First-principles data

compound	symmetry	case	theory	result
V$_4$NiB$_4$	C2/m, no. 12	-	DFT-PBEsol	phonon-limited resistivity at 300 K along the best direction 21.06 μΩ cm; ratio of the highest to the lowest resistivity by direction 1.69; phonon-limited resistivity at 77 K by Ziman's formula 1.18 μΩ cm; rise of the phonon-limited resistivity with temperature at 300 K 0.470 % per K; Drude lifetime of the electrons at 300 K 18.9 fs; plasma energy in PBEsol 3.25 eV
Hf$_3$VC$_4$	Pm$\bar{3}$m, no. 221	-	vdW-DF-cx	density of states within about 0.2 eV of the Fermi level 0.330 states/eV per atom
Sc$_3$RhGa$_3$Ge$_2$	P$\bar{6}$2m, no. 189	(10$\bar{1}$0) surface, Sc-terminated, with Ge beneath	DFT-r2SCAN	surface energy 1.19 J/m2
NaBaIF2	P4mm	-	r²SCAN shifted to the HSE06 gap+SOC	refractive index at long wavelengths 1.65; electronic permittivity 2.74; refractive index at 589 nm 1.68; birefringence at long wavelengths 0.033; birefringence at 589 nm 0.038; Abbe number 33